First-principles data

Crystal	Symmetry	Functional	Δa/a0 in percent at a ΔV/V0 of 1%	per cent change in b-axis length for a unit-cell volume change of 1 per cent	Percentage change in lattice constant c for a volume change of 1%
LaO₈P₂V	C2, No. 5	r²SCAN+U	0.61	0.12	0.26